Formula; Symmetry; Functional; Result
SrLuCuTe3; Cmcm; HSE06; unit-cell volume (Z = 4) 703.9 Å³
AsCd3Cl3; Pnma, No. 62; r2SCAN+rVV10; "volume of the conventional unit cell 748.2 Å³; number of formula units Z 4; volume per atom 26.72 Å³"